First-principles data

When MoRu$_2$Pd$_2$Be$_3$ (space group P4/mmm) is calculated with r2SCAN, the volume of the conventional unit cell is 95.52 Å³ and the number of atoms in the cell is 8. When D022 tantalum trialuminide is calculated with PBE, the unit-cell volume is 127.8 Å³, the number of atoms in the cell is 8 and the volume per atom is 15.98 Å³. When Mg$_5$CdY$_8$Ag$_2$ (space group I4/mmm) is calculated with PBEsol, the cell volume is 808.5 Å³ and the number of formula units Z is 2. We ran PBEsol on Ag3Sb (space group Pmmn) and found that its unit cell volume is 149.2 Å³ and its number of formula units Z is 2. When DyLuNi2Ga4 (space group Amm2) is calculated with PBEsol (remark: not the ground state), the unit cell volume is 261.0 Å³ and the number of formula units Z is 2. We ran r2SCAN on Mg2Pd5Te (space group Pbam) and found that its unit cell volume (16 atoms) is 259.4 Å³ and its volume per atom is 16.21 Å³. We ran PBEsol on TiPt$_6$Sn (space group P4/mmm) and found that its unit cell volume (Z = 1) is 123.7 Å³. We ran r2SCAN on Ba$_2$PtRhN$_2$ (space group Pmmm) and found that its volume of the conventional unit cell is 124.7 Å³, its number of formula units Z is 1 and its volume per atom is 20.79 Å³. We ran HSE06 on RbKLiBi (space group P2$_1$/m) and found that its unit-cell volume (8 atoms) is 315.6 Å³. When CrTi(PO$_4$)$_2$ (space group P1) is calculated with r2SCAN+U, the volume of the conventional unit cell is 442.1 Å³ and the number of formula units Z is 3. We ran r2SCAN on LiGa$_2$ (space group P6$_2$22) and found that its unit cell volume (9 atoms) is 145.3 Å³ and its volume per atom is 16.15 Å³. When NiNb$_2$Te$_2$O$_{10}$ (space group P$\bar{1}$) is calculated with r2SCAN+U, the volume of the conventional unit cell is 191.1 Å³ and the number of formula units Z is 1. We ran WC on RhSc$_3$S$_6$ (space group R$\bar{3}$) and found that its unit cell volume (hexagonal axes) is 572.6 Å³, its number of formula units Z is 3 and its volume per atom is 19.09 Å³. We ran r2SCAN+rVV10 on Y$_4$BrCl$_3$ (space group P3m1) and found that its conventional cell volume is 225.5 Å³ and its number of formula units Z is 1. We ran SevenNet-0+D3(BJ) (machine-learned potential) on PbSiAs$_2$ (space group R3m) and found that its cell volume V (hexagonal axes, 12 atoms) is 321.5 Å³ and its volume per atom is 26.79 Å³. We ran r2SCAN on titanium(III) phosphide (TiP) (space group P$\bar{6}$m2) and found that its unit cell volume is 31.66 Å³ and its number of atoms in the cell is 2. When Ba4Mo3O10 (space group I4/mmm) is calculated with r2SCAN, the unit-cell volume is 486.5 Å³ and the number of atoms in the cell is 34. When Li$_2$PtGe$_2$ (space group R$\bar{3}$m) is calculated with r2SCAN, the unit-cell volume (hexagonal axes, 15 atoms) is 214.3 Å³. When CoNi$_8$Cu$_6$ (space group P$\bar{3}$m1) is calculated with r2SCAN, the conventional cell volume is 163.0 Å³ and the number of atoms in the cell is 15. We ran r2SCAN on Ga$_4$TeSe$_3$ (space group P6$_3$mc) and found that its volume of the unit cell is 434.4 Å³ and its number of formula units Z is 2. We ran MS1 on lithium azide (LiN$_3$) (space group R$\bar{3}$m) and found that its conventional cell volume (hexagonal axes) is 133.1 Å³ and its number of atoms in the cell is 12. We ran LDA on CoCuAl$_2$ (space group Cmme) and found that its unit-cell volume is 187.6 Å³ and its number of atoms in the cell is 16. When Y2SnSe4 (space group C2/m) is calculated with LDA, the unit-cell volume is 389.0 Å³ and the number of formula units Z is 2. We ran r2SCAN on Li$_4$Pd$_3$Ag (space group P$\bar{6}$m2) and found that its unit cell volume (Z = 1) is 114.1 Å³ and its volume per atom is 14.26 Å³.